Simulation summary

Q: What does MS2 give for Ga3P2As in #156 (-1.5% isotropic strain within the (0001) plane)?
A: The elastic strain energy is 6.083 meV/atom and the average in-plane stress (tensile positive) is -3.040 GPa.

Task: estimate the MACE-MPA-0 (machine-learned potential) result for SrCa4O5 in #12 (-0.8% isotropic strain within the (001) plane).
Answer: elastic strain energy 1.336 meV/atom and average in-plane stress (tensile positive) -1.837 GPa

Q: What does r2SCAN give for CrMo3Ru2 in #166 ((11-20)-plane biaxial strain: +2.4%, cell clamped out of plane)?
A: The elastic strain energy is 29.93 meV/atom and the average in-plane stress (tensile positive) is 12.84 GPa.

Q: What does LDA give for SnGe7C2 in #119 ((100)-plane biaxial strain: +2%, cell clamped out of plane)?
A: The elastic strain energy is 9.469 meV/atom and the average in-plane stress (tensile positive) is 4.028 GPa.

Task: estimate the optB88-vdW result for 2H-SiC ([11-20]–[1-100] shear strain: +3.6%).
Answer: elastic strain energy 8.527 meV/atom and τ_shear 7.075 GPa

Q: What does r2SCAN give for Bi2O2Se in #139 ([100]–[001] shear strain: +2.4%)?
A: The elastic strain energy is 0.332 meV/atom and the τ_shear is 0.252 GPa.

Q: What does PET-MAD-S 1.6 (machine-learned potential) give for HgGa4P4Se in R3m (+1.5% biaxial strain in the (0001) plane)?
A: The elastic strain energy is 4.524 meV/atom and the average in-plane stress (tensile positive) is 2.193 GPa.

Task: estimate the SevenNet-l3i5 (machine-learned potential) result for TiMo7 in #65 ((100)-plane biaxial strain: -3%, cell clamped out of plane).
Answer: elastic strain energy 50.88 meV/atom and average in-plane stress (tensile positive) -18.31 GPa